DFT results

DFT-r2SCAN gives Sc$_{3}$Zn$_{2}$In (space group P4/mmm) an energy above hull of 0.0 meV/atom, a cohesive energy of 3.36 eV/atom, a states at Fermi level of 0.51 per eV per atom, an unenhanced Sommerfeld coefficient of 7.26 mJ/(mol K²) and a density of 5.34 g/cm³.
DFT-r2SCAN predicts that MoCr22C6 (space group Fm-3m) has an energy above hull of 128 meV/atom, a cohesive energy of 4.30 eV/atom, a states at Fermi level of 0.60 per eV per atom, an unenhanced Sommerfeld coefficient of 41.5 mJ/(mol K²) and a density of 7.08 g/cm³.
PET-MAD, harmonic, at constant volume, on a structure that the potential relaxed and DFT didn't gives ScAlTiO$_{5}$ (space group P2$_{1}$/c) a harmonic heat capacity at 298 K by a learned potential of 143.2 J/(mol K).
PBEsol+DMFT predicts that Fe$_{2}$PdAl$_{2}$B$_{2}$ (space group Cmmm) (biaxially strained by -2.4% in the (001) plane, cell otherwise fixed) has an electronic heat capacity coefficient γ of 31.731 mJ/(mol K²).